DFT results

| formula | symmetry | method | remark | volume of the unit cell (Z = 4) [Å³] | volume per atom [Å³] |
|---|---|---|---|---|---|
| NiSbO2 | #20 | MACE-MPA-0 (machine-learned potential) | doubtful: it relaxed to a cell whose proportions differ from the given one's by over 8% | 256.1 | 16.01 |